orthorhombic CaBi$_{2}$O$_{5}$ (space group #63) by r2SCAN + spin-orbit coupling (remark: The undoped crystal's own electrons and holes change the coefficient by 10 μV/K or more up to 10²¹ per cm³ at 300 K, up to 10²¹ at 600 K and up to 10²¹ at 900 K, and the second set's often at heavier doping and lower temperature too. Those values, of which some even have their sign reversed, hang on the overlap, and on giving electrons and holes the same relaxation time. r2SCAN can close a real gap. HSE06 gives these bands no gap) => Seebeck coefficient S$_{a}$ of the undoped material at 600 K -5 μV/K, Seebeck coefficient S$_{a}$ of the undoped material at 900 K -6 μV/K, Seebeck coefficient along b at zero doping and T = 300 K 10 μV/K, Seebeck coefficient along b at zero doping and T = 600 K 25 μV/K, Seebeck coefficient along b at zero doping and T = 900 K 34 μV/K
rhombohedral Sr$_{2}$CaNi$_{9}$ (space group #166) by r2SCAN => formation enthalpy 0.00 eV/atom
DyAl2Si (space group Cmcm) by r2SCAN => average volume per atom 18.6 Å3/atom
orthorhombic Pu₂ScLiO₈ (space group Cmmm, no. 65) by r2SCAN+U => unsigned on-site spin magnetic moment (Pu, w/ SOC) 1.82 μ_B
orthorhombic Eu$_{2}$VSbO$_{7}$ (space group #46) by r2SCAN => unsigned on-site spin magnetic moment (Eu, w/ SOC) 6.16 μ_B, unsigned on-site spin magnetic moment (V, w/ SOC) 0.95 μ_B, total spin moment (SOC included) 13.95 μB per formula unit
tetragonal TiRhPtZn (space group #119) by r2SCAN => resistivity × MFP, worst axis 45.3 ×10⁻¹⁶ Ω m²
triclinic Hg$_{2}$P$_{2}$O$_{7}$·2H$_{2}$O (space group #2) by r2SCAN shifted to the HSE06 gap => RI at 589 nm (vibration direction 34° from a) 1.74, refractive index n at 51° from [010] (λ = 589 nm) 1.76, RI at 589 nm (close to the ab-plane normal) 1.79
tetragonal Sr$_{2}$PdAu$_{4}$Sn$_{3}$ (space group #115) by r2SCAN => unscreened intraband plasma energy 4.66 eV, unscreened plasma energy (minimum over polarisation directions) 3.44 eV, lowest plasmon energy 11.57 eV, negative of the ratio of the real to the imaginary part of the permittivity at 633 nm 0.30, solar absorptance at zero transmittance 38 %, light transmittance τ$_{v}$ of a 10 nm layer 28 %
tetragonal TiNbPd$_{6}$ (space group #123) by r2SCAN => average volume per atom 15.1 Å3/atom
LiInSeS (space group I212121) by HSE06 => computed direct gap E$_{g}$^dir 2.91 eV, computed E$_{g}$^SOC 2.84 eV
tetragonal TiPtAu (space group #129) by PBEsol => minimum optical phonon frequency ω$_{min}$ at the Γ point (imaginary modes negative) 66.83 cm^-1
RbAuS (space group Cmcm) by r2SCAN => computed direct gap E$_{g}$^dir 2.54 eV
orthorhombic Cs$_{2}$InSb (space group #38) by r2SCAN => hole conductivity effective mass (directional harmonic mean) 1.069 m_e
orthorhombic Rb$_{2}$Al$_{2}$Si$_{3}$O$_{10}$ (space group #43) by r2SCAN => stiffness coefficient c$_{11}$ 45.3 GPa, stiffness coefficient c$_{12}$ 25.5 GPa, stiffness coefficient c$_{13}$ 10.2 GPa, stiffness coefficient c$_{22}$ 55.6 GPa, stiffness coefficient c$_{23}$ 8.3 GPa, stiffness coefficient c$_{33}$ 86.6 GPa
Cu15Si4-type Li$_{15}$Ge$_{4}$ by r2SCAN => closest Li–Ge contact distance 2.63 angstrom, Li–Li nearest-neighbor distance 2.68 angstrom
monoclinic TiCrSi$_{4}$ (space group #3) by r2SCAN => modulus of rigidity (G) 143 GPa, Young modulus 331 GPa, Poisson's ratio σ 0.15, volumetric mass density 4.58 g/cm^3, modulus of hydrostatic compression 159 GPa, elastic anisotropy (universal index) 0.08
tetragonal Sc$_{5}$SiS$_{4}$ (space group #87) by r2SCAN => r2SCAN resistivity of a square wire of width 8 nm at room temperature, including any spin-orbit correction 29.9 uOhm cm, Drude relaxation time at room temperature (r2SCAN, with any spin-orbit correction) 9.6 fs, electrical resistivity due to phonon scattering at 77 K in the Ziman approximation, using r2SCAN with any correction for spin-orbit interaction 2.40 uOhm cm, plasma frequency (r2SCAN, with any SOC correction) 4.79 eV, d ln ρ$_{e}$-ph/dT at room temperature (r2SCAN, SOC-corrected where applicable) 0.386 % per K, r2SCAN electrical resistivity anisotropy ratio (max/min, including any SOC correction) 1.21
Au4InSn2Bi (space group I4/mmm) by r2SCAN => DOS at the Fermi level (SOC included) 0.39 per eV per atom
orthorhombic YMg$_{4}$Zn$_{2}$ (space group #65) by r2SCAN => formation enthalpy -0.18 eV/atom
rhombohedral Cs$_{3}$Sc$_{2}$Cl$_{9}$ (space group #167) by r2SCAN+rVV10 => one-dimensional r.m.s. amplitude of vibration of cesium atoms at 0 K 0.051 angstrom, one-dimensional r.m.s. amplitude of vibration of scandium atoms at 0 K 0.050 angstrom, one-dimensional r.m.s. amplitude of vibration of chlorine atoms at 0 K 0.064 angstrom
Cs4HgSb2 (space group R-3m) by r2SCAN+rVV10 => average Bader volume per Cs atom 46.1 Å³, average Bader volume per Hg atom 41.0 Å³, average Bader volume per Sb atom 63.6 Å³
tetragonal Sc$_{3}$Cu$_{2}$Al (space group #123) by r2SCAN => stiffness coefficient c$_{11}$ 130 GPa, stiffness coefficient c$_{12}$ 66.2 GPa, stiffness coefficient c$_{13}$ 73.9 GPa, stiffness coefficient c$_{33}$ 126 GPa, stiffness coefficient c$_{44}$ 65.9 GPa, stiffness coefficient c$_{66}$ 67.5 GPa
triclinic Sr$_{3}$P$_{4}$O$_{13}$ (space group #2) by HSE06 => computed E$_{g}$ 7.26 eV
orthorhombic TiRuSn (space group #62) by r2SCAN => Sn 5p electron count per atom (filled states) 2.8, E$_{F}$-referenced center of mass of the occupied Sn 5p partial DOS -3.81 eV
LaSc3Au2 (space group Pmc21) by r2SCAN => La 5d electron count per atom (filled states) 2.6, E$_{F}$-referenced center of mass of the occupied La 5d partial DOS -1.75 eV, La 4f electron count per atom (filled states) 0.1, E$_{F}$-referenced center of mass of the occupied La 4f partial DOS -1.68 eV, Sc 3d electron count per atom (filled states) 1.8, E$_{F}$-referenced center of mass of the occupied Sc 3d partial DOS -1.54 eV
monoclinic Bi$_{2}$Mo$_{3}$O$_{12}$ (space group #14), oxygen self-interstitial by r2SCAN with HSE06 band edges (remark: further charges may be stable) => zero-phonon line energy E$_{ZPL}$ for capture of an electron by the defect with charge -1 1.93 eV, reorganisation energy λ for electron capture by a centre of charge -1 1.38 eV, mean phonon energy ħω for electron capture at q = -1 39 meV, lower-bound estimate of the Huang–Rhys parameter S for electron trapping in charge state -1 35.1, classical barrier for nonradiative electron capture in the -1 charge state 0.05 eV
Sc2GeTe4 (space group C2/m) by G0W0 with spin-orbit coupling => computed E$_{g}$ 1.48 eV
orthorhombic Li$_{5}$GeP$_{3}$ (space group #44) by r2SCAN => volumetric mass density 2.25 g/cm^3, ΔE vs. competing phases 16 meV per atom, cohesive energy 3.09 eV/atom [observed: Li5GeP3 (CaF2 type, Fm-3m): density 2.18 g/cm³ (X-ray)]
P-3m1 HfS$_{2}$(0001) covered by Im-3m Cr(111) by r2SCAN+rVV10 => closest atomic contact across the interface 2.18 angstrom, interface dipole potential step ΔV -1.43 eV
rhombohedral Zr$_{2}$VAl$_{3}$ (space group #166), antiferromagnetic order between adjacent (10-10) planes by HSE06 (remark: doubtful: it includes the strain energy of another functional's geometry) => energy difference E − E$_{FM}$ (reference initialized as FM) -85.21 meV per V atom
La3ScSe6 (space group Pnnm) by r2SCAN+rVV10 => hole mass along the b-axis 0.26 m_e, hole effective mass along the c axis 0.84 m_e, a-axis hole mass m$_{h}$,a 1.2 m_e
orthorhombic SnBi$_{3}$ (space group #25) by r2SCAN+rVV10 => Sn 5s PDOS at E$_{F}$ (states/eV/Sn atom) 0.13, Sn 5p PDOS at E$_{F}$ (states/eV/Sn atom) 0.44, Bi 6s PDOS at E$_{F}$ (states/eV/Bi atom) 0.032, Bi 6p PDOS at E$_{F}$ (states/eV/Bi atom) 0.32